Simulation summary

Within r²SCAN, Ir₃NiSc₂Si₄ [P-4m2] is found to have a unit cell volume of 153.1 Å³ and a number of formula units Z of 1. Within HSE, CoTa₃W₂ [P4/mmm] is found to have a unit cell volume of 95.54 Å³ and a number of atoms in the cell of 6. O₆Ru₂Sr [P-31m] was studied in r²SCAN, where its unit cell volume equals 122.9 Å³, its number of formula units Z equals 1 and its volume per atom equals 13.65 Å³. chalcopyrite As₂BeSn [I-42d] was studied in r²SCAN, where its unit cell volume (Z = 4) equals 356.5 Å³.